ZnGa2Se3S [P1], T = 300 K by r²SCAN -> frequency below which phonons contribute 50% of κL in 100 nm grains 53 cm⁻¹, frequency below which phonons contribute 90% of κL in 100 nm grains 91 cm⁻¹
delta′-dititanium nitride by r²SCAN -> plasma energy 3.06 eV, rms Fermi velocity ⟨v_F²⟩^(1/2) 3.29 ×10⁵ m/s, ρ0λ product 17.9 ×10⁻¹⁶ Ω m², minimum plasma frequency 2.69 eV, plasma frequency along the direction where it is highest 3.23 eV, ρ0λ along the best axis 15.8 ×10⁻¹⁶ Ω m²
P-6m2 LiPd(10-10) on P-3m1 La2O3(01-11) by r2SCAN+rVV10 -> shortest distance across the interface 1.86 Å, interface dipole 1.38 eV
ZrPd5In4 [P4/mmm] by r²SCAN -> formation enthalpy -0.59 eV per atom
HgGa4Sb4Se [R3m] by r2SCAN+rVV10 -> rigidity modulus 30.2 GPa, Young modulus 76.5 GPa, negative ratio of transverse to axial strain 0.27, density 6.09 g cm⁻³, bulk modulus −V(∂P/∂V) 55.0 GPa, AU 0.57
MgBeGe2As4 [I-4] by r²SCAN -> lowest optical phonon frequency at Γ (imaginary shown as negative) 87.43 cm⁻¹
Nb2Fe3Zn [P63/mmc] by r²SCAN -> 400–700 nm absorption cross section per volume of a sphere in water in the small-particle limit 12 μm²/μm³, 700–1350 nm absorption cross section per volume of a sphere in water in the small-particle limit 3.7 μm²/μm³
Zn2(O2)F4 [C2/m] by r2SCAN+rVV10 -> electron effective mass along the a axis 2.9 mₑ, electron effective mass along the b axis 6.4 mₑ
CsCd4As3 [R-3m] by HSE06 -> theoretical lowest direct bandgap 0.08 eV, theoretical band gap including spin-orbit coupling 0.00 eV
gold(I) oxide in the cuprite structure by r2SCAN+rVV10 -> theoretical lowest direct bandgap 0.30 eV
Ba12Pd6Sb [Im-3] by r²SCAN -> total spin magnetization with SOC 1.19 μB per formula unit
ScHfFeCo [F-43m] by r²SCAN -> magnetic moment 0.00 μB per atom